Pd2Al (Al → Sb substitution at 3 of 8 Al sites) by r2SCAN -> relative formation volume -10.3 %, ΔHf -0.685 eV/atom, formation energy relative to competing phases 0.0096 eV/atom
Pt2Ga (Pt → Cu substitution at 8 of 16 Pt sites) by r2SCAN -> relative formation volume -10.0 %, ΔHf -0.408 eV/atom, formation energy relative to competing phases 0.042 eV/atom